{"compound": "Cs3TaSe4", "space_group": "I-42m", "method": "HSE06", "conventional cell volume [Å³]": 822.0, "number of atoms in the cell": 16, "volume per atom [Å³]": 51.37}
{"compound": "Ca₃At₄I₂", "space_group": "No. 2", "method": "rVV10", "conventional cell volume (9 atoms) [Å³]": 379.2}
{"compound": "SrGa₂", "space_group": "No. 191", "method": "PET-OMAD-S (machine-learned potential)", "conventional cell volume (Z = 1) [Å³]": 75.07}
{"compound": "In₂Ga₂AlP₅", "space_group": "No. 160", "method": "PBE+D3(BJ)", "conventional cell volume (hexagonal axes, 30 atoms) [Å³]": 673.9}
{"compound": "Pt2PdFe9", "space_group": "P4/mmm", "method": "PBEsol", "conventional cell volume (12 atoms) [Å³]": 148.8, "volume per atom [Å³]": 12.40}
{"compound": "CuAg₃O₂", "space_group": "No. 12", "method": "HSEsol", "conventional cell volume (12 atoms) [Å³]": 174.2}
{"compound": "KRbLiVTe4", "space_group": "I-4", "method": "SCAN+rVV10", "conventional cell volume (16 atoms) [Å³]": 588.3}
{"compound": "ScCuIn", "space_group": "No. 187", "method": "r²SCAN", "conventional cell volume [Å³]": 56.88, "number of formula units Z": 1}
{"compound": "ordered Ge₀.₂Sn₀.₈S", "space_group": "No. 139", "method": "PBE", "conventional cell volume (20 atoms) [Å³]": 493.3}
{"compound": "chalcopyrite CuAlTe₂", "method": "PBEsol", "conventional cell volume [Å³]": 429.3, "number of atoms in the cell": 16}
{"compound": "Mg2ZrPd3", "space_group": "P4/mmm", "method": "r²SCAN", "conventional cell volume [Å³]": 99.36, "number of formula units Z": 1}
{"compound": "β-quartz GeO2", "space_group": "P6222", "method": "r²SCAN", "conventional cell volume (9 atoms) [Å³]": 147.8}
{"compound": "CsLaPbF₆", "space_group": "No. 143", "method": "r2SCAN+rVV10", "conventional cell volume (9 atoms) [Å³]": 150.8}
{"compound": "2H-CuGaO₂", "method": "r²SCAN", "conventional cell volume [Å³]": 87.10, "number of formula units Z": 2, "volume per atom [Å³]": 10.89}
{"compound": "FrAgGeF₆", "space_group": "No. 149", "method": "r²SCAN", "conventional cell volume (Z = 1) [Å³]": 186.8}
{"compound": "GaReI₆", "space_group": "No. 160", "method": "r2SCAN+rVV10", "conventional cell volume (hexagonal axes) [Å³]": 3124, "number of atoms in the cell": 72, "volume per atom [Å³]": 43.39}
{"compound": "C₁₇H₁₆OS", "space_group": "No. 2", "method": "r2SCAN+rVV10", "conventional cell volume (70 atoms) [Å³]": 650.3}
{"compound": "CdZnTe₂", "space_group": "No. 115", "method": "r²SCAN", "conventional cell volume [Å³]": 127.1, "number of formula units Z": 1}
{"compound": "TaWNb4", "space_group": "Cmmm", "method": "HSE06", "conventional cell volume [Å³]": 209.7, "number of atoms in the cell": 12}
{"compound": "Li₄NH", "space_group": "No. 88", "method": "r²SCAN", "conventional cell volume (Z = 4) [Å³]": 229.6, "volume per atom [Å³]": 9.565}
{"compound": "YBiO₃", "space_group": "No. 161", "method": "MACE-MPA-0+D3(BJ) (machine-learned potential)", "conventional cell volume (hexagonal axes, Z = 6) [Å³]": 473.3, "volume per atom [Å³]": 15.78}
{"compound": "InScBrI₃", "space_group": "No. 1", "method": "rVV10", "remark": "doubtful: it relaxed to a cell whose proportions differ from the given one's by over 8%", "conventional cell volume (Z = 1) [Å³]": 235.4, "volume per atom [Å³]": 39.23}
{"compound": "Ag8In", "space_group": "I4/mmm", "method": "PBEsol", "conventional cell volume (18 atoms) [Å³]": 308.3}
{"compound": "Sc2AlBN4", "space_group": "P-6m2", "method": "SevenNet-0 (machine-learned potential)", "conventional cell volume [Å³]": 92.36, "number of atoms in the cell": 8, "volume per atom [Å³]": 11.55}